Simulation summary

r²SCAN gives ZrAsP (space group Pnma) an energy above hull of 54 meV/atom, a cohesive energy of 4.97 eV/atom, a states at Fermi level of 0.10 per eV per atom, an unenhanced Sommerfeld coefficient of 0.72 mJ/(mol K²) and a density of 6.01 g/cm³.
PBEsol+DMFT predicts that 1T-MoS2 has an electronic heat capacity coefficient γ of 2.994 mJ/(mol K²).
r²SCAN gives hexagonal Zr6PtP2 (space group P-62m) an energy above hull of 72 meV/atom, a cohesive energy of 6.19 eV/atom, a states at Fermi level of 0.64 per eV per atom, an unenhanced Sommerfeld coefficient of 13.59 mJ/(mol K²), a density of 7.64 g/cm³ and a formation energy with spin-orbit coupling of -1.018 eV/atom.
r²SCAN predicts that Co27Zr73 metallic glass (remark: a learned potential made the glass) has a vibrational entropy at 300 K of 4.57 k_B per atom and a zero-point energy of 25.6 meV/atom.
r²SCAN gives rhombohedral Ca3NiPd8 (space group R-3m) an energy above hull of 28 meV/atom, a cohesive energy of 4.17 eV/atom, a states at Fermi level of 0.44 per eV per atom, an unenhanced Sommerfeld coefficient of 12.5 mJ/(mol K²) and a density of 7.98 g/cm³.
r2SCAN+rVV10 predicts that orthorhombic ordered Mg0.75Hg0.25Se (space group Pmn21) has a vibrational entropy (50 K) of 13.0 J/(mol K), a vibrational entropy (100 K) of 29.6 J/(mol K), a vibrational entropy (200 K) of 55.6 J/(mol K), a vibrational entropy (298 K) of 73.6 J/(mol K), a vibrational entropy (600 K) of 107.0 J/(mol K) and a vibrational entropy (1000 K) of 132.2 J/(mol K).
r²SCAN predicts that orthorhombic AgAu4Sb (space group Cmmm) has an energy above hull of 105 meV/atom, a cohesive energy of 3.13 eV/atom, a states at Fermi level of 0.32 per eV per atom, an unenhanced Sommerfeld coefficient of 4.50 mJ/(mol K²), a density of 14.92 g/cm³ and a formation energy with spin-orbit coupling of 0.064 eV/atom.
r2SCAN+rVV10 gives triclinic Te3SeO8 (space group P-1) a vibrational entropy (50 K) of 31 J/(mol K), a vibrational entropy (100 K) of 89 J/(mol K), a vibrational entropy (200 K) of 194 J/(mol K), a vibrational entropy (298 K) of 280 J/(mol K), a vibrational entropy (600 K) of 461 J/(mol K) and a vibrational entropy (1000 K) of 607 J/(mol K).
r²SCAN gives orthorhombic AgAu3Sn (space group Cmcm) an energy above hull of 60 meV/atom, a cohesive energy of 3.31 eV/atom, a states at Fermi level of 0.27 per eV per atom, an unenhanced Sommerfeld coefficient of 3.20 mJ/(mol K²), a density of 14.29 g/cm³ and a formation energy with spin-orbit coupling of -0.022 eV/atom.
r2SCAN, quasi-harmonic to first order, at constant pressure, with the electrons' part, if any predicts that trigonal Sc8O (space group P-3m1) has a heat capacity at constant pressure at 300 K by r2SCAN of 216.0 J/(mol K).
r²SCAN gives Mg6PtAg (space group R-3m) an energy above hull of 70 meV/atom, a cohesive energy of 2.66 eV/atom, a states at Fermi level of 0.28 per eV per atom, an unenhanced Sommerfeld coefficient of 5.28 mJ/(mol K²), a density of 5.07 g/cm³ and a formation energy with spin-orbit coupling of -0.297 eV/atom.
PBEsol+DMFT predicts that monoclinic Pd2NiSi4 (space group C2/m) (-1.6% strain applied along the [100] axis) has an electronic heat capacity coefficient γ of 5.607 mJ/(mol K²).
PBEsol+DMFT predicts that tetragonal CuNi4Zn5 (space group P4/mmm) has an electronic heat capacity coefficient γ of 8.98 mJ/(mol K²).
r²SCAN predicts that triclinic Ca3W3N5 (space group P-1) has an energy above hull of 321 meV/atom, a cohesive energy of 5.66 eV/atom, a states at Fermi level of 0.20 per eV per atom, an unenhanced Sommerfeld coefficient of 5.2 mJ/(mol K²), a density of 7.50 g/cm³ and a formation energy with spin-orbit coupling of -0.727 eV/atom.
r²SCAN gives rhombohedral SrY2Ag2Al7 (space group R-3m) an energy above hull of 0.0 meV/atom, a cohesive energy of 3.88 eV/atom, a states at Fermi level of 0.41 per eV per atom, an unenhanced Sommerfeld coefficient of 11.6 mJ/(mol K²) and a density of 4.61 g/cm³.
r2SCAN+rVV10 gives a-Zn0.8Ge0.2O1.2 (remark: a learned potential made the glass) a vibrational entropy at 300 K of 2.72 k_B per atom and a zero-point energy of 63.0 meV/atom.